SrMgTe2O6 (Pnma) was studied in r²SCAN, where its cell volume V (40 atoms) equals 592.0 Å³.
InGa2As3 (I-4m2) was studied in PBE, where its volume of the unit cell equals 308.8 Å³, its number of atoms in the cell equals 12 and its volume per atom equals 25.73 Å³.
Within PET-MAD-S 1.6 (machine-learned potential), Y3ScAg6 (Amm2) is found to have a unit cell volume (Z = 2) of 432.5 Å³.
Within PBE, SiMoO5 (Amm2) is found to have a unit-cell volume of 163.1 Å³, a number of atoms in the cell of 14 and a volume per atom of 11.65 Å³.
PtZr3Si4 (Pm) was studied in SevenNet-0 (machine-learned potential), where its cell volume (Z = 1) equals 139.0 Å³ and its volume per atom equals 17.38 Å³.
Within r²SCAN, Cu4GeO4 (P4_2/n) is found to have a volume of the unit cell of 216.9 Å³, a number of formula units Z of 2 and a volume per atom of 12.05 Å³.
MgSi4O9 (P-1) was studied in HSE06, where its cell volume equals 437.6 Å³ and its number of atoms in the cell equals 28.
Within PBEsol, Rb2S (Pnma) is found to have a cell volume (12 atoms) of 409.5 Å³ and a volume per atom of 34.12 Å³.
Within r²SCAN+rVV10, CdPtBa (F-43m) is found to have a unit cell volume (12 atoms) of 357.8 Å³.
GaNi4Ge3 (Im-3m) was studied in r²SCAN+rVV10, where its conventional cell volume equals 196.2 Å³ and its number of atoms in the cell equals 16.
Within revPBE+D3, NaScSe2O6 (Pnma) is found to have a cell volume V of 572.8 Å³ and a number of atoms in the cell of 40.
Within rVV10, LaIBr (P2_1/m) is found to have a cell volume V of 222.8 Å³ and a number of atoms in the cell of 6.
Within HSE06, Ge5S2Se2Te (R3m) is found to have a conventional cell volume (hexagonal axes) of 694.7 Å³, a number of formula units Z of 3 and a volume per atom of 23.16 Å³.
Within r²SCAN, LaCdSi (P63/mmc) is found to have a volume of the conventional unit cell of 150.7 Å³ and a number of atoms in the cell of 6.
rock-salt InN (Fm-3m) was studied in vdW-DF-cx, where its cell volume equals 104.2 Å³, its number of formula units Z equals 4 and its volume per atom equals 13.02 Å³.
Within r²SCAN+rVV10, ZrSn2Se6 (C2/m) is found to have a cell volume (18 atoms) of 473.6 Å³.